First-principles data

cubic Fe3Sb (space group No. 221) by SevenNet-l3i5 (machine-learned potential) → unit cell volume (4 atoms) 54.54 Å³
tetragonal AuGe2NiY (space group No. 119) by DFT-PBEsol → unit cell volume 174.2 Å³, number of formula units Z 2
Mo5GeB2 (space group I4/mcm) by DFT-r2SCAN → volume of the conventional unit cell 411.2 Å³, number of atoms in the cell 32
orthorhombic BiCu3In2 (space group No. 38) by DFT-PBEsol → unit cell volume (12 atoms) 227.7 Å³
CaYO2Cl (space group C2/m) by SevenNet-l3i5 (machine-learned potential) → volume of the unit cell (20 atoms) 389.1 Å³
MgHg4S2Se3 (space group R3m) by DFT-r2SCAN → unit-cell volume (hexagonal axes, 30 atoms) 825.0 Å³
TlLa4Se3 (space group I4/mmm) by DFT-PBEsol → cell volume (16 atoms) 463.0 Å³
monoclinic AsSb3Se3Te3 (space group No. 6) by r2SCAN+rVV10+SOC → volume of the unit cell (Z = 1) 293.8 Å³
monoclinic ordered HgS0.25Se0.75 (space group No. 12) by DFT-r2SCAN → unit cell volume (16 atoms) 370.2 Å³
tetragonal Cu5Ta (space group No. 123) by DFT-r2SCAN → cell volume 75.60 Å³, number of formula units Z 1
cubic PtSnZn (space group No. 216) by DFT-PBEsol → cell volume 231.6 Å³, number of formula units Z 4
hexagonal N2NbV (space group No. 187) by AM05 → conventional cell volume (4 atoms) 38.08 Å³
Ga2AlAs2Sb (space group I-4m2) by DFT-PBE → cell volume (12 atoms) 308.7 Å³
orthorhombic AlMg2Zn (space group No. 38) by PET-OMat-S (machine-learned potential) → unit cell volume (Z = 2) 151.4 Å³
trigonal ordered PbHg1.5Zn0.5S3 (space group No. 156) by PET-OMat-S (machine-learned potential) → volume of the conventional unit cell (12 atoms) 342.7 Å³
tetragonal CoN5Zr4 (space group No. 87) by DFT-r2SCAN (remark: not the ground state) → cell volume V (20 atoms) 233.6 Å³, volume per atom 11.68 Å³